Computed values

Formula; Space group; Case; Functional; Remark; Result
trigonal I7Nb3Te; P3m1; electron self-trapping; r2SCAN+rVV10; no self-trapped carrier was found; trapping energy 0.00 eV
PbCl2-type calcium fluoride; -; electron self-trapping; r2SCAN meta-GGA; -; "trapping energy 0.62 eV; energy level below the conduction band minimum 2.45 eV; structural distortion energy ΔE_dist 1.83 eV; activation energy for hopping 0.10 eV"
cation-ordered rock-salt lithium orthoniobate; -; electron self-trapping; r2SCAN meta-GGA; -; "trapping energy 0.64 eV; energy level below the conduction band minimum 1.82 eV; structural distortion energy ΔE_dist 1.18 eV"
monoclinic Be2MgTe3; Cc; electron self-trapping; r2SCAN+rVV10; no self-trapped carrier was found; trapping energy 0.00 eV
rock-salt MgSe; Fm-3m; self-trapped electron; r2SCAN meta-GGA; no self-trapped carrier was found; trapping energy 0.00 eV
monoclinic InS3Si; C2/m; electron self-trapping; r2SCAN+rVV10; no self-trapped carrier was found; trapping energy 0.00 eV
orthorhombic Pd3Rb2Se4; Fddd; self-trapped hole (STH); r2SCAN+rVV10; no self-trapped carrier was found; trapping energy 0.00 eV
orthorhombic CsCuS4; P2_12_12_1; electron self-trapping; r2SCAN+rVV10; -; "trapping energy 0.94 eV; energy level below the conduction band minimum 1.62 eV; structural distortion energy ΔE_dist 0.68 eV; activation energy for hopping 0.04 eV"